DFT results

Formula & Symmetry & Functional & Free-carrier plasma frequency [eV] & rms electron group velocity at E_F [×10⁵ m/s] & ρ·λ [×10⁻¹⁶ Ω m²] & Minimum unscreened plasma frequency [eV] & Drude plasma energy (maximum over directions) [eV] & Best-axis ρλ [×10⁻¹⁶ Ω m²] \\
\hline
monoclinic AuAg₄Se₂ & #9 & r2SCAN & 2.10 & 3.17 & 38.0 & 1.53 & 2.59 & 26.4 \\
monoclinic Al₂Zn₄Ti₃ & #12 & r2SCAN & 3.25 & 3.35 & 17.3 & 2.26 & 4.55 & 10.1 \\
orthorhombic Pd₃Se & #71 & r2SCAN & 5.26 & 4.76 & 9.14 & 4.41 & 5.85 & 7.48 \\
hexagonal Ag₃Rh₂Mg₃ & #189 & r2SCAN & 5.12 & 7.24 & 14.7 & 4.62 & 5.36 & 13.7 \\